Simulation summary

Crystal; Space group; Method; Calculated absorption edge offset above Eg [eV]; Direct absorption edge (α = 10 μm⁻¹) [eV]; Direct absorption coefficient at 589 nm [per μm]; Ideal solar cell efficiency η (thickness L = 0.5 μm, direct absorption) [%]
Au3K2RbSb2; R-3m, #166; r2SCAN+rVV10 shifted to the HSE06 gap; 0.12; 2.04; 17; 28.7